DFT results

Ag₄Zn [Immm] was studied in r2SCAN meta-GGA, where its shear modulus G equals 25.1 GPa, its elastic modulus (E) equals 69.8 GPa, its ν equals 0.39, its D_calc equals 9.91 g/cm³, its bulk modulus equals 105 GPa and its universal anisotropy equals 2.6.
α-AgSbS2 [C2/c] was studied in r2SCAN+rVV10, where its shear modulus G equals 12 GPa and its elastic modulus (E) equals 31 GPa.
MgPd₆Sn [P4/mmm] was studied in r2SCAN meta-GGA, where its shear modulus G equals 42.3 GPa, its elastic modulus (E) equals 116 GPa, its ν equals 0.38, its D_calc equals 10.4 g/cm³, its bulk modulus equals 155 GPa and its universal anisotropy equals 2.7.
Within r2SCAN meta-GGA, Co₂Sn₃S₃ [R3̄] is found to have a shear modulus G of 68.4 GPa, an elastic modulus (E) of 167 GPa, a ν of 0.22, a D_calc of 6.29 g/cm³, a bulk modulus of 99.3 GPa and a universal anisotropy of 0.16.
Mg₆CdZnO₈ [P4/mmm] was studied in r2SCAN meta-GGA, where its shear modulus G equals 105 GPa, its elastic modulus (E) equals 261 GPa, its ν equals 0.24, its D_calc equals 4.69 g/cm³, its bulk modulus equals 165 GPa and its universal anisotropy equals 0.14.
Sc6Pd5Ag [Immm] was studied in r2SCAN meta-GGA, where its shear modulus G equals 37.1 GPa, its elastic modulus (E) equals 101 GPa, its ν equals 0.35, its D_calc equals 6.92 g/cm³, its bulk modulus equals 116 GPa and its universal anisotropy equals 0.16.
Cu₃VTe₃Se [R3m] was studied in r2SCAN meta-GGA, where its shear modulus G equals 21.7 GPa, its elastic modulus (E) equals 54.1 GPa, its ν equals 0.25, its D_calc equals 5.90 g/cm³, its bulk modulus equals 35.4 GPa and its universal anisotropy equals 0.04.
Within r2SCAN meta-GGA, potassium germanium fluoride (K₂GeF₆) [P6₃mc] is found to have a shear modulus G of 15.2 GPa, an elastic modulus (E) of 38.8 GPa, a ν of 0.27, a D_calc of 3.38 g/cm³, a bulk modulus of 28.6 GPa and a universal anisotropy of 0.03. Experiment gives K2GeF6 (hexagonal) a density of 3.32 g/cm³.
Within r2SCAN+rVV10, Ca₈SnBi₅ [I4̄] is found to have a shear modulus G of 20.7 GPa, an elastic modulus (E) of 52.3 GPa, a ν of 0.27, a D_calc of 5.57 g/cm³, a bulk modulus of 37.1 GPa and a universal anisotropy of 0.48.
Zr₂TaNbGe₂ [Immm] was studied in r2SCAN meta-GGA, where its shear modulus G equals 72.5 GPa, its elastic modulus (E) equals 188 GPa, its ν equals 0.30, its D_calc equals 8.94 g/cm³, its bulk modulus equals 154 GPa and its universal anisotropy equals 2.8.
Within r2SCAN meta-GGA, HfWO₄ [P1̄] (no spin) is found to have a shear modulus G of 100 GPa and an elastic modulus (E) of 261 GPa.
Ti₆CrFe₅N₂ [Imma] was studied in r2SCAN meta-GGA, where its shear modulus G equals 120 GPa and its elastic modulus (E) equals 293 GPa.
Within r2SCAN meta-GGA, DyCuGe [P63mc] is found to have a shear modulus G of 56.5 GPa, an elastic modulus (E) of 141 GPa, a ν of 0.25, a D_calc of 8.84 g/cm³, a bulk modulus of 83.4 GPa and a universal anisotropy of 1.6.
La₅Al₂As [I4/mcm] was studied in r2SCAN meta-GGA, where its shear modulus G equals 24.8 GPa, its elastic modulus (E) equals 63.7 GPa, its ν equals 0.28, its D_calc equals 5.79 g/cm³, its bulk modulus equals 48.8 GPa and its universal anisotropy equals 0.44.
Within r2SCAN meta-GGA, Tb₃Au₃Ga₈ [Immm] is found to have a shear modulus G of 42.8 GPa, an elastic modulus (E) of 112 GPa, a ν of 0.31, a D_calc of 10.3 g/cm³, a bulk modulus of 98.4 GPa and a universal anisotropy of 0.22.
K2(H6TeO6)(SeO4) [C2/c] was studied in r2SCAN meta-GGA, where its shear modulus G equals 11.3 GPa, its elastic modulus (E) equals 29.8 GPa, its ν equals 0.31, its D_calc equals 3.05 g/cm³, its bulk modulus equals 26.0 GPa and its universal anisotropy equals 2.9.